First-principles data

DFT-PBEsol run on PtNi3GeSi3 (Pm) finished: unit cell volume = 103.6 Å³, number of atoms in the cell = 8
DFT (LDA) run on Rb2Ag2HfS4 (C222) finished: unit cell volume (18 atoms) = 448.1 Å³
DFT-r2SCAN run on Nb20Co3Pt6Al (Pm) finished: unit cell volume (Z = 1) = 496.5 Å³
DFT-r2SCAN run on NaLiTe (Pnma) finished: unit cell volume = 294.0 Å³, number of formula units Z = 4, volume per atom = 24.50 Å³
DFT-r2SCAN run on ZnGeN2 (Pca2_1) finished: unit cell volume = 362.6 Å³, number of formula units Z = 8, volume per atom = 11.33 Å³
DFT-r2SCAN run on Li4AgCl5 (P2_1) finished: unit cell volume (Z = 2) = 430.4 Å³
DFT-PBEsol run on CaH2 (P4_2/mnm) finished: unit cell volume = 91.26 Å³, number of atoms in the cell = 6
DFT-r2SCAN run on Lu2CoRu5B4 (Cmmm) finished: unit cell volume (24 atoms) = 300.6 Å³
SevenNet-0 (machine-learned potential) run on PtAgCuAl (F-43m) finished: unit cell volume (16 atoms) = 239.7 Å³
PET-OMat-S (machine-learned potential) run on Sr4Ru2CoNiSi4 (I-42m) finished: unit cell volume = 581.6 Å³, number of formula units Z = 2
PET-OMat-S (machine-learned potential) run on Al3P2N (I-4m2) finished: unit cell volume (12 atoms) = 201.3 Å³
DFT-PBEsol run on BaAg3Sb2 (C2/m) finished: unit cell volume = 598.5 Å³, number of formula units Z = 4
DFT-r2SCAN run on Nb2VAu2 (I4/mmm) finished: unit cell volume (10 atoms) = 167.9 Å³
DFT-PBEsol run on KTlGe2Br6 (R3) finished: unit cell volume (hexagonal axes) = 959.8 Å³, number of formula units Z = 3, volume per atom = 31.99 Å³
rev-vdW-DF2 run on TlNbSe2Te2 (P-6m2) finished: unit cell volume (Z = 1) = 154.4 Å³
DFT-r2SCAN run on ScAl2 (P6_3/mmc) finished: unit cell volume (12 atoms) = 215.6 Å³
DFT-PBEsol run on Co2Pd2Mn (I4mm) finished: unit cell volume = 126.9 Å³, number of atoms in the cell = 10
PET-OMAD-S (machine-learned potential) run on Hf2V2C3N (Pmmm) finished: unit cell volume (8 atoms) = 84.35 Å³
DFT-PBE run on PdSn (Pnma) finished: unit cell volume (Z = 4) = 160.0 Å³
DFT-PBEsol run on VCo2Al (Fm-3m) finished: unit cell volume = 183.6 Å³, number of atoms in the cell = 16
DFT-PBEsol run on ordered Sn0.25Si0.75 (Cm) finished: unit cell volume (24 atoms) = 555.7 Å³
DFT-PBEsol run on VWN2 (R-3m) (remark: doubtful) finished: unit cell volume (hexagonal axes, 12 atoms) = 111.8 Å³
r2SCAN+rVV10 run on GdSc23Te12S24 (Pmm2) finished: unit cell volume (60 atoms) = 1503 Å³
DFT-PBE run on Rb3BO3 (P6_3/m) finished: unit cell volume = 349.0 Å³, number of formula units Z = 2
DFT-r2SCAN run on NaYCu2O4 (P4/mmm) finished: unit cell volume = 92.00 Å³, number of atoms in the cell = 8, volume per atom = 11.50 Å³
DFT (LDA) run on anatase TiO2 (I4_1/amd) finished: unit cell volume = 132.3 Å³, number of atoms in the cell = 12
DFT-PBEsol run on Mn4Ni4BiSb3 (P-43m) finished: unit cell volume (12 atoms) = 200.9 Å³, volume per atom = 16.74 Å³
DFT-r2SCAN run on Cr5Si (Cmmm) finished: unit cell volume (Z = 2) = 147.2 Å³
SevenNet-0 (machine-learned potential) run on Sr3BaO4 (Pm-3m) finished: unit cell volume = 151.2 Å³, number of formula units Z = 1
DFT-PBEsol run on PdZn3 (I4/mmm) finished: unit cell volume (Z = 2) = 109.3 Å³
DFT-r2SCAN run on ScCo2In (Fm-3m) finished: unit cell volume (Z = 4) = 246.6 Å³, volume per atom = 15.41 Å³
MS0 run on open-framework Si (Si24) finished: unit cell volume (24 atoms) = 519.7 Å³